{"compound": "InGaO2", "space_group": "R3m, no. 160", "method": "HSE06+D3", "ρ_calc [g cm⁻³]": 6.49, "formation energy with respect to competing phases [meV atom⁻¹]": 280}
{"compound": "Pb2SiS4", "space_group": "Ama2, no. 40", "method": "r2SCAN", "ρ_calc [g cm⁻³]": 5.431, "mean distance to the closest neighbouring atom [Å]": 2.341, "unit-cell parameter a [Å]": 9.679, "b-axis length [Å]": 9.923, "unit-cell parameter c [Å]": 7.268, "average first-shell bond length around the Pb site [Å]": 3.018, "experiment": "Pb2SiS4 (monoclinic, P21/c): density = 5.51 g/cm³ (calculated from X-ray cell)"}
{"compound": "TiCrSi", "space_group": "P-62m, no. 189", "method": "r2SCAN", "ρ_calc [g cm⁻³]": 5.11}
{"compound": "ThOTe", "space_group": "P4/nmm, no. 129", "method": "r2SCAN+rVV10", "ρ_calc [g cm⁻³]": 9.58, "formation energy with respect to competing phases [meV atom⁻¹]": -97, "crystal binding energy relative to isolated atoms [eV per atom]": 6.84, "experiment": "density = 9.72 g/cm³ (PbFCl type, X-ray density, X-ray diffraction)"}
{"compound": "non-crystalline (HfO2)0.684(Al2O3)0.263(La2O3)0.053", "method": "r2SCAN+rVV10", "remark": "a learned potential made the glass", "volumetric mass density [g cm⁻³]": 7.151, "Young's modulus E [GPa]": 149.349, "average cation CN": 5.895, "avg. bond length [Å]": 2.062, "ΔE_f [eV per atom]": -3.548}
{"compound": "Ta4FeSiB2", "space_group": "I4/mcm", "method": "r2SCAN", "ρ_calc [g cm⁻³]": 13.14, "formation energy with respect to competing phases [meV atom⁻¹]": 2, "crystal binding energy relative to isolated atoms [eV per atom]": 7.39, "total DOS at the Fermi energy [per eV per atom]": 0.19}
{"compound": "non-crystalline (SiO2)0.919(Sc2O3)0.081", "method": "a learned potential", "volumetric mass density [g cm⁻³]": 2.329, "atomic number density ρ_0 [atoms/nm³]": 66.819, "average cation coordination": 4.157}
{"compound": "Rb3W2N5", "space_group": "I4_1, no. 80", "method": "r2SCAN", "ρ_calc [g cm⁻³]": 5.42, "formation energy with respect to competing phases [meV atom⁻¹]": 15, "crystal binding energy relative to isolated atoms [eV per atom]": 4.83}
{"compound": "La2Pd4Ga3Bi", "space_group": "P-4m2, no. 115", "method": "r2SCAN", "ρ_calc [g cm⁻³]": 8.90}
{"compound": "amorphous Al47Sr19Hf18La16 oxide", "method": "r2SCAN+rVV10", "remark": "a learned potential made the glass", "volumetric mass density [g cm⁻³]": 5.181, "Young's modulus E [GPa]": 103.064, "average cation CN": 5.523, "avg. bond length [Å]": 2.184, "ΔE_f [eV per atom]": -3.438}
{"compound": "Ca2Mg2ThGe3O12", "space_group": "I-42d, no. 122", "method": "r2SCAN", "ρ_calc [g cm⁻³]": 5.29, "formation energy with respect to competing phases [meV atom⁻¹]": -1, "crystal binding energy relative to isolated atoms [eV per atom]": 5.76}
{"compound": "amorphous Si95Sc5 oxynitride with 23% N", "method": "a learned potential", "volumetric mass density [g cm⁻³]": 2.532, "atomic number density ρ_0 [atoms/nm³]": 74.844, "average cation coordination": 4.059}
{"compound": "Ga5AlSb5As", "space_group": "P3m1, no. 156", "method": "r2SCAN", "ρ_calc [g cm⁻³]": 5.273, "mean distance to the closest neighbouring atom [Å]": 2.601, "unit-cell parameter a [Å]": 4.269, "unit-cell parameter c [Å]": 21.14, "mean Sb-site bond distance (CN = 4) [Å]": 2.640}
{"compound": "Zr7C2", "space_group": "R3m, no. 160", "method": "r2SCAN", "ρ_calc [g cm⁻³]": 6.25, "formation energy with respect to competing phases [meV atom⁻¹]": 20, "crystal binding energy relative to isolated atoms [eV per atom]": 6.59, "total DOS at the Fermi energy [per eV per atom]": 0.47}
{"compound": "Ca3Al2As4", "space_group": "C2/c, no. 15", "method": "r2SCAN", "ρ_calc [g cm⁻³]": 3.61, "formation energy with respect to competing phases [meV atom⁻¹]": -23, "crystal binding energy relative to isolated atoms [eV per atom]": 3.92, "experiment": "density = 3.71 g/cm³ (X-ray density, X-ray diffraction)"}
{"compound": "amorphous Ge15Sb8Te77", "method": "r2SCAN+rVV10", "remark": "a learned potential made the glass", "volumetric mass density [g cm⁻³]": 5.656, "Young's modulus E [GPa]": 21.052, "average coordination number Z": 2.528, "avg. bond length [Å]": 2.781, "ΔE_f [eV per atom]": 0.066}
{"compound": "MgAuSb", "space_group": "F-43m, no. 216", "system": "ε_biax = -2% in the (001) plane", "method": "r2SCAN", "ρ_calc [g cm⁻³]": 8.528, "mean distance to the closest neighbouring atom [Å]": 2.790, "shortest Au–neighbor distance in the first coordination shell [Å]": 2.790, "longest Au–neighbour distance in the first coordination sphere [Å]": 2.790, "perpendicular strain ε_⊥ along the (001) normal [%]": 2.592}
{"compound": "Sr3MgSi2O8", "space_group": "C2/c, no. 15", "method": "r2SCAN", "ρ_calc [g cm⁻³]": 4.37, "formation energy with respect to competing phases [meV atom⁻¹]": -7, "crystal binding energy relative to isolated atoms [eV per atom]": 6.06}
{"compound": "CrO3", "space_group": "Ama2", "method": "r2SCAN", "ρ_calc [g cm⁻³]": 2.82, "formation energy with respect to competing phases [meV atom⁻¹]": 38, "crystal binding energy relative to isolated atoms [eV per atom]": 4.64, "experiment": "density = 2.82 g/cm³ (orthorhombic, X-ray), cohesive energy = 1733.6 kJ/mol (standard enthalpy of atomisation at 298 K)"}
{"compound": "non-crystalline (SiO2)0.758(B2O3)0.174(Al2O3)0.068", "method": "r2SCAN+rVV10", "remark": "a learned potential made the glass; the cells have voids", "density d [g cm⁻³]": 2.25}
{"compound": "La3GaTe2", "space_group": "Fddd, no. 70", "method": "HSE06", "ρ_calc [g cm⁻³]": 6.17, "formation energy with respect to competing phases [meV atom⁻¹]": 29}
{"compound": "YCo2Si2", "space_group": "I4/mmm, no. 139", "method": "r2SCAN", "ρ_calc [g cm⁻³]": 6.05, "formation energy with respect to competing phases [meV atom⁻¹]": -96, "crystal binding energy relative to isolated atoms [eV per atom]": 5.34, "total DOS at the Fermi energy [per eV per atom]": 0.42}
{"compound": "Y4S5", "space_group": "I4/m, no. 87", "method": "LDA", "ρ_calc [g cm⁻³]": 4.36, "formation energy with respect to competing phases [meV atom⁻¹]": 14, "total DOS at the Fermi energy [per eV per atom]": 0.30}
{"compound": "non-crystalline (Ta2O5)0.69(Lu2O3)0.31", "method": "r2SCAN+rVV10", "remark": "a learned potential made the glass", "volumetric mass density [g cm⁻³]": 7.877, "Young's modulus E [GPa]": 88.644, "average cation CN": 5.854, "avg. bond length [Å]": 2.059, "ΔE_f [eV per atom]": -3.231}